* AlGaS$_4$Sr (P4/nbm), 600 K: r2SCAN upper cut-off frequency enclosing 50% of the integrated spectral thermal conductivity κ(ω) for 100 nm grains 83 cm-1, upper cut-off frequency enclosing 90% of the integrated spectral thermal conductivity κ(ω) for 100 nm grains 209 cm-1
* CuO$_7$P$_2$Zn (P$\bar{1}$), 600 K: r2SCAN upper cut-off frequency enclosing 50% of the integrated spectral thermal conductivity κ(ω) for 100 nm grains 70 cm-1, upper cut-off frequency enclosing 90% of the integrated spectral thermal conductivity κ(ω) for 100 nm grains 287 cm-1